Simulation summary

Crystal & Space group & Case & Theory & Remark & Result \\
\hline
SrMoF5 & C2/c & - & r²SCAN+U & - & volume 17.6 Å³ per atom \\
monoclinic PaHo$_{2}$Cs$_{2}$S$_{6}$ & No. 12 & - & HSE06 & 4f levels left out & computed least direct gap 1.95 eV \\
CuGa3Bi2Te2 & P-4m2 & - & r²SCAN & - & energy of formation -0.16 eV per atom \\
tetragonal Co$_{3}$PaP & No. 107 & - & r²SCAN & - & unscreened plasma energy of free electrons 2.34 eV; least unscreened plasma energy over polarisations 1.37 eV; lowest plasmon 17.29 eV; sunlight absorbed by an opaque piece 41 %; daylight through a 10 nm film 13 %; width of hyperbolic range 0.00 eV \\
trigonal cesium strontium iridium chloride (CsSrIrCl6) & #149 & - & r²SCAN+rVV10 & - & computed least direct gap 2.64 eV; computed band gap with spin-orbit coupling 2.37 eV \\
tetragonal PtK$_{2}$I$_{6}$ & No. 128 & - & r²SCAN+rVV10 & - & nearest neighbours (Pt–I) 2.69 Å; nearest neighbours (K–I) 3.62 Å \\
trigonal Ag$_{2}$CaBaAs$_{2}$ & No. 164 & (01$\bar{1}$2) slab, Ag-terminated, with As beneath, from the bulk band edges & HSE06 & - & surface electron affinity 2.35 eV \\
monoclinic AuFe$_{2}$Br$_{8}$ & No. 12 & - & r²SCAN+U+rVV10 & - & distance to the next valence band of its spin 0.03 eV \\